Q: What does SCAN give for CaPb<sub>3</sub> (space group Pm-3m, cubic)?
A: The unit cell volume (Z = 1) is 116.6 Å³ and the volume per atom is 29.14 Å³.

Task: estimate the r²SCAN result for MnFePd<sub>3</sub> (space group C2/m, monoclinic).
Answer: unit cell volume (Z = 4) 288.4 Å³

Q: What does LDA give for yttrium disilicide (YSi<sub>2</sub>) (space group P6/mmm, hexagonal)?
A: The cell volume V (3 atoms) is 54.68 Å³.

Q: What does r²SCAN give for CsNa<sub>2</sub>P (space group Pmmn, orthorhombic)?
A: The unit cell volume (8 atoms) is 254.7 Å³.

Q: What does r²SCAN give for Ca3C3S (space group Cm)?
A: The volume of the unit cell is 244.7 Å³, the number of formula units Z is 2 and the volume per atom is 17.48 Å³.

Task: estimate the r²SCAN result for BaAg<sub>3</sub>GaSe<sub>4</sub> (space group I222, orthorhombic).
Answer: unit cell volume (Z = 2) 437.8 Å³

Task: estimate the PBEsol result for Pb<sub>4</sub>Zn<sub>3</sub>S<sub>7</sub> (space group R3m, rhombohedral).
Answer: volume of the conventional unit cell (hexagonal axes) 885.7 Å³ and number of formula units Z 3

Task: estimate the PET-MAD-S 1.6 (machine-learned potential) result for Zn6S2Se3Te (space group P3m1).
Answer: unit cell volume (Z = 1) 271.2 Å³